Crystal	Space group	Functional	Result
Li3VO4	P-43m	r²SCAN	mean lattice thermal conductivity at 300 K 17.84 W/(m K); mean lattice thermal conductivity at 300 K with a single isotope of each element 18.08 W/(m K)
SbSeBr (antimony selenide bromide)	R3m	PET-OMat-S+D3(BJ) (machine-learned potential)	mean lattice thermal conductivity at 300 K 1.834 W/(m K); lattice thermal conductivity across the c axis at 300 K 2.444 W/(m K); lattice thermal conductivity along the c axis at 300 K 0.615 W/(m K); mean lattice thermal conductivity at 300 K with a single isotope of each element 1.844 W/(m K)